Simulation summary

LaZn2Si2 in Imm2 / PBE / volume of the unit cell (10 atoms): 189.7 Å³
Sr2Ba2SbBr5 in Immm / PBEsol (remark: doubtful: two programs disagree under PBEsol) / volume of the unit cell (Z = 2): 745.8 Å³
Hg in R-3m / r2SCAN / volume of the unit cell (hexagonal axes): 80.97 Å³ / number of atoms in the cell: 3
In16Mo8O47Se in Pm / r²SCANh / volume of the unit cell (72 atoms): 897.1 Å³ / volume per atom: 12.46 Å³